First-principles data

Task: estimate the DFT (r2SCAN) result for SnMoO2 [C2/m].
Answer: shear modulus G 31.5 GPa and Young modulus 86 GPa

Q: What does r²SCAN+U give for Ag4FeF8 [C2/m]?
A: The shear modulus G is 9.3 GPa, the Young modulus is 25.8 GPa, the Poisson ratio (ν) is 0.38, the D_calc is 4.95 g/cm³ and the hydrostatic bulk modulus is 30.5 GPa.

Task: estimate the DFT (r2SCAN) result for ScZr7Al6 [P-6m2].
Answer: shear modulus G 84 GPa and Young modulus 200 GPa

Q: What does DFT (r2SCAN) give for BaMg2InSn [P4/nmm]?
A: The shear modulus G is 24.9 GPa, the Young modulus is 61.6 GPa, the Poisson ratio (ν) is 0.24, the D_calc is 4.76 g/cm³, the hydrostatic bulk modulus is 38.7 GPa and the universal anisotropy factor AU is 0.03.

Q: What does r²SCAN+U give for Mn3Cr2Nb(PO4)6 [P1]?
A: The shear modulus G is 47.8 GPa, the Young modulus is 127 GPa, the Poisson ratio (ν) is 0.33, the D_calc is 3.54 g/cm³, the hydrostatic bulk modulus is 116 GPa and the universal anisotropy factor AU is 0.31.

Task: estimate the DFT (r2SCAN) result for Mn3Bi2S2 [I213].
Answer: shear modulus G 14 GPa and Young modulus 38 GPa

Task: estimate the DFT (r2SCAN) result for Hf9N8Te8 [R-3m].
Answer: shear modulus G 41 GPa and Young modulus 107 GPa

Q: What does DFT (r2SCAN) give for Co2RuIr2 [P-3m1]?
A: The shear modulus G is 168 GPa, the Young modulus is 423 GPa, the Poisson ratio (ν) is 0.26, the D_calc is 15.5 g/cm³, the hydrostatic bulk modulus is 292 GPa and the universal anisotropy factor AU is 0.23.

Task: estimate the DFT (r2SCAN) result for AgZn2AlTe4 [I-4].
Answer: shear modulus G 21 GPa and Young modulus 55.1 GPa

Task: estimate the r²SCAN+U result for Sr3Co2TiO9 [C2].
Answer: shear modulus G 82.9 GPa, Young modulus 206 GPa, Poisson ratio (ν) 0.24, D_calc 5.46 g/cm³, hydrostatic bulk modulus 134 GPa and universal anisotropy factor AU 0.15

Task: estimate the DFT (r2SCAN) result for CaBi2B4O10 [P-1].
Answer: shear modulus G 29.3 GPa, Young modulus 76.4 GPa, Poisson ratio (ν) 0.30, D_calc 5.45 g/cm³, hydrostatic bulk modulus 61.1 GPa and universal anisotropy factor AU 3.5

Q: What does DFT (r2SCAN) give for SrPuO4 [C2/m]?
A: The shear modulus G is 42.3 GPa, the Young modulus is 115 GPa, the Poisson ratio (ν) is 0.36, the D_calc is 8.04 g/cm³, the hydrostatic bulk modulus is 133 GPa and the universal anisotropy factor AU is 4.7.
In the lab, SrPuO4 (rhombohedral, R-3m) shows a density of 7.72 g/cm³.

Task: estimate the DFT (r2SCAN) result for L21 TiMnCo2.
Answer: shear modulus G 97 GPa and Young modulus 243 GPa

Q: What does DFT (r2SCAN) give for SrHfRh2 [P4/mmm]?
A: The shear modulus G is 43.3 GPa, the Young modulus is 114 GPa, the Poisson ratio (ν) is 0.32, the D_calc is 9.82 g/cm³, the hydrostatic bulk modulus is 104 GPa and the universal anisotropy factor AU is 0.39.

Task: estimate the DFT (r2SCAN) result for ZrFe [Cmcm].
Answer: shear modulus G 22 GPa and Young modulus 61 GPa

Q: What does DFT (r2SCAN) give for TiPdZn2 [F-43m]?
A: The shear modulus G is 36.6 GPa, the Young modulus is 101 GPa, the Poisson ratio (ν) is 0.38, the D_calc is 8.17 g/cm³, the hydrostatic bulk modulus is 144 GPa and the universal anisotropy factor AU is 9.6.